Calculated properties

formula & symmetry & system & method & result \\
\hline
SnAl$_{2}$Ga$_{3}$La$_{3}$O$_{14}$ & P321 & - & r²SCAN & elastic constant (C11) 189 GPa; elastic constant (C12) 104 GPa; elastic constant (C13) 104 GPa; elastic constant (C33) 263 GPa; elastic constant (C44) 53.0 GPa; elastic constant (C14) -6.7 GPa \\
spinel V$_{2}$CuS$_{4}$ & - & - & r²SCANh & volume 17.3 Å³/atom \\
AlCr3VS8 & R3m & - & r²SCAN & electron density of states mass 3.5 m_e; effective density of conduction states at 300 K 1.6e+20 per cm³; distance to the next conduction band of its spin 0.16 eV; hole mass 13 m_e; hole density of states mass 9.0 m_e; effective density of valence states at 300 K 6.7e+20 per cm³ \\
Mg3SbN & Pm-3m & at 300 K & r²SCAN & lattice thermal conductivity 8.7 W/(m K); isotopically pure lattice thermal conductivity 9.0 W/(m K); lattice thermal conductivity in 100 nm grains 6.2 W/(m K); lattice thermal diffusivity 4.0 mm²/s; isochoric heat capacity 2.19 MJ/(m³ K); heat capacity weighted anharmonic linewidth percent of frequency 1.4 \\